First-principles data

La₂WN₂ (P4/nmm) was studied in DFT (r2SCAN), where its net moment equals 0.00 μB/atom. Within r2SCAN+rVV10, scandium oxyfluoride (Pmmn) is found to have a net moment of 0.00 μB/atom. Within DFT (r2SCAN), LiCa₂Pt₂ (Immm) is found to have a net moment of 0.00 μB/atom. MgAlTe₂I (P3m1) was studied in r2SCAN+rVV10, where its net moment equals 0.00 μB/atom. CsV2O5 (Pna21) was studied in r2SCAN+U (remark: the magnetic order is undecided), where its net moment equals 0.12 μB/atom. Within r2SCAN+U, KFePdF₆ (Imma) is found to have a net moment of 0.33 μB/atom. Within DFT (r2SCAN), Ba2PdH (I41/amd) is found to have a net moment of 0.00 μB/atom. Within DFT (r2SCAN), Sc₂FeH₂ (I4/mmm) is found to have a net moment of 0.00 μB/atom. Na₃AlTa₂O₈ (Pmc2₁) was studied in DFT (r2SCAN), where its net moment equals 0.00 μB/atom. Within DFT (r2SCAN), LiYbCu₂P₂ (P3̄m1) is found to have a net moment of 0.00 μB/atom. Within DFT (r2SCAN), CaThSe₂ (R3̄m) is found to have a net moment of 0.00 μB/atom. wurtzite zinc telluride (P6₃mc) was studied in hybrid DFT (HSE06), where its net moment equals 0.00 μB/atom. Lu(SeO₃)F (P2₁/m) was studied in hybrid DFT (HSE06), where its net moment equals 0.00 μB/atom. hafnium diselenide (P4₂/mnm) was studied in DFT (r2SCAN), where its net moment equals 0.00 μB/atom. Within DFT (r2SCAN), RbZr₂N₃ (I4/mmm) is found to have a net moment of 0.00 μB/atom. Within DFT (r2SCAN), CsHgS (I4/mmm) is found to have a net moment of 0.00 μB/atom. Re₂PI₃ (P2₁) was studied in r2SCAN+rVV10, where its net moment equals 0.00 μB/atom. YPdTl (P6̄2m) was studied in DFT (PBE), where its net moment equals 0.00 μB/atom. LaRh₄As₃ (P4/mmm) was studied in DFT (r2SCAN), where its net moment equals 0.00 μB/atom. PrMgPb₆ (Fm3̄m) was studied in DFT (r2SCAN) (remark: 4f moments left out), where its net moment equals 0.00 μB/atom. Within r2SCAN+rVV10, SrSn₂Se₃ (P3̄m1) is found to have a net moment of 0.00 μB/atom. CuHgSeI (P212121) was studied in HSE06+D3, where its net moment equals 0.00 μB/atom. Within DFT (r2SCAN), Be₇₁Al (P6̄2m) is found to have a net moment of 0.00 μB/atom. Na₂CrCl₄ (P2₁/c) was studied in r2SCAN+U+rVV10, where its net moment equals 0.00 μB/atom. Within r2SCAN+rVV10, potassium molybdate (C2/m) is found to have a net moment of 0.00 μB/atom. Within r2SCAN+U, Fe₂SbO₆ (C2) is found to have a net moment of 0.11 μB/atom. Li₂Al₃Si (P4̄m2) was studied in DFT (r2SCAN), where its net moment equals 0.00 μB/atom. cobalt metastannate (R3̄) was studied in DFT (PBE), where its net moment equals 0.00 μB/atom. arsenic dioxide (C2/c) was studied in r2SCANh, where its net moment equals 0.00 μB/atom. Within HSE06+D3, sodium hexachlorozirconate (R3̄) is found to have a net moment of 0.00 μB/atom. Within DFT (r2SCAN), LiTaWO₆ (R3) is found to have a net moment of 0.00 μB/atom. BaPb(CO₃)₂ (Pmm2) was studied in DFT (r2SCAN), where its net moment equals 0.00 μB/atom.